In1 P1 Sc2 in C2/m, No. 12 | DFT-PBEsol | unit cell volume (Z = 2): 169.7 Å³
Cd2 P4 Si1 Sn1 in I-4, No. 82 | DFT-r2SCAN | unit cell volume: 373.0 Å³ | number of formula units Z: 2
Ag4 Hg1 in Immm, No. 71 | DFT-HSE06 | unit cell volume: 184.8 Å³ | number of formula units Z: 2 | volume per atom: 18.48 Å³
Cl3 Rb1 in Pa-3, No. 205 | r2SCAN+rVV10 | unit cell volume: 500.2 Å³ | number of atoms in the cell: 16 | volume per atom: 31.26 Å³